r²SCAN run on Zn3CdO2S2 [C2] finished: unit-cell volume = 261.2 Å³, number of formula units Z = 2
revPBE+D3(BJ) run on Cd4SeS3 [P-43m] finished: unit cell volume = 206.2 Å³, number of formula units Z = 1
MACE-MPA-0 (machine-learned potential) run on double perovskite Ba2ScTaO6 [Fm-3m] finished: volume of the conventional unit cell (40 atoms) = 575.0 Å³, volume per atom = 14.37 Å³
r2SCAN-L run on PbPtO4 [P2/m] finished: volume of the conventional unit cell = 75.53 Å³, number of atoms in the cell = 6
r²SCAN run on CsAu3Te2 [P-3m1] (remark: doubtful: it relaxed to a cell whose proportions differ from the given one's by over 8%) finished: unit cell volume = 214.9 Å³, number of formula units Z = 1
r2SCAN+rVV10 run on Tl2HgSe2 [Cmc2_1] finished: unit-cell volume = 610.2 Å³, number of formula units Z = 4
GGA-PBEsol run on Hf4ON4 [I4/m] finished: unit cell volume (18 atoms) = 217.3 Å³
r²SCAN run on Sc2S3 (scandium sesquisulfide) [R-3c] finished: cell volume V (hexagonal axes, 30 atoms) = 637.5 Å³
rev-vdW-DF2 run on Bi2S2Te [I4_1md] finished: volume of the conventional unit cell = 634.8 Å³, number of atoms in the cell = 20
r²SCAN run on rock-salt strontium monotelluride finished: volume of the unit cell (8 atoms) = 301.6 Å³
r²SCAN run on Cu2ICl [I-42d] finished: volume of the conventional unit cell = 369.1 Å³, number of atoms in the cell = 16
GGA-PBE run on Ga2AlSb3 [P3m1] finished: cell volume V (6 atoms) = 179.7 Å³, volume per atom = 29.96 Å³
GGA-PBEsol run on B20 manganese silicide finished: cell volume (Z = 4) = 89.36 Å³, volume per atom = 11.17 Å³
r²SCAN run on ScZr2Rh2 [Cmcm] finished: unit-cell volume = 366.2 Å³, number of atoms in the cell = 20, volume per atom = 18.31 Å³
r²SCAN run on cubic titania [Fm-3m] finished: unit cell volume (Z = 4) = 110.8 Å³, volume per atom = 9.229 Å³
GGA-PBEsol run on Li3Cu3PAs [P3m1] finished: unit cell volume (Z = 1) = 106.8 Å³
r2SCAN+rVV10 run on BiRhO3 [Cmcm] finished: volume of the conventional unit cell = 240.6 Å³, number of atoms in the cell = 20, volume per atom = 12.03 Å³
r²SCAN run on Ce3ONSe2 [C2/m] finished: unit cell volume = 637.6 Å³, number of atoms in the cell = 28
PET-MAD-S 1.6 (machine-learned potential) run on Pd4Pt4Si [Cm] finished: unit cell volume (18 atoms) = 266.6 Å³, volume per atom = 14.81 Å³
GFN1-xTB (tight binding) run on ordered In0.5Ga0.25Al0.25N [Fmm2] finished: cell volume = 470.1 Å³, number of atoms in the cell = 32
BLYP run on AgO (silver monoxide) [P4_2/mmc] finished: cell volume V (Z = 2) = 63.15 Å³
PET-OMat-S (machine-learned potential) run on CuAu-ordered GaAs0.5Sb0.5 finished: unit cell volume = 107.5 Å³, number of atoms in the cell = 4
r2SCAN+U+rVV10 run on Zr2TiCl6 [P63/m] finished: unit cell volume = 380.9 Å³, number of formula units Z = 2
PET-MAD-S 1.6 (machine-learned potential) run on Pb3Sn2ZnSe6 [P4mm] finished: cell volume V (Z = 1) = 330.9 Å³, volume per atom = 27.57 Å³
r2SCAN+SOC run on PtAg2Zn3 [P4/mmm] finished: unit cell volume = 90.44 Å³, number of atoms in the cell = 6
r²SCAN run on SrAg2GeS4 [I-42m] finished: unit cell volume (16 atoms) = 361.1 Å³, volume per atom = 22.57 Å³
HSE run on LuTiSbO6 [P312] finished: unit cell volume (Z = 1) = 109.4 Å³
r²SCAN run on Mo2CrRh9 [P4/mmm] finished: cell volume (Z = 1) = 167.3 Å³
PBE+D3(BJ) run on AgInNI [C2] finished: unit cell volume = 393.2 Å³, number of formula units Z = 4
r2SCAN+U run on Ni2P2O7 (nickel diphosphate) [Fdd2] finished: volume of the unit cell = 940.7 Å³, number of formula units Z = 8
GGA-PBEsol run on VMo [Pm-3m] finished: conventional cell volume = 28.00 Å³, number of atoms in the cell = 2, volume per atom = 14.00 Å³
vdW-DF3-opt1 run on Cu5RuAl6 [Cmmm] finished: unit cell volume = 310.4 Å³, number of atoms in the cell = 24